First-principles data

According to r2SCAN meta-GGA, AgHgGaTe$_3$ (Cm) has a total spin moment per formula unit of 0.00 μB.
At the r²SCAN-L level, BaMn$_2$Si$_2$ (I4/mmm) shows a total spin moment per formula unit of 0.00 μB.